{"formula": "SrCaB4C4", "sg": "P4/mcc", "xc": "GGA-PBEsol", "unit cell volume [Å³]": 220.7, "number of formula units Z": 2, "volume per atom [Å³]": 11.04}
{"formula": "Li3Lu2ScTe6", "sg": "P-31m", "xc": "r²SCAN", "unit cell volume [Å³]": 326.2, "number of atoms in the cell": 12}
{"formula": "SrIr2O5", "sg": "P-1", "xc": "r²SCAN", "unit-cell volume [Å³]": 226.6, "number of formula units Z": 2}
{"formula": "Ni₂Ga₂Ge", "sg": "C2/m", "xc": "GGA-PBEsol", "cell volume (10 atoms) [Å³]": 136.4, "volume per atom [Å³]": 13.64}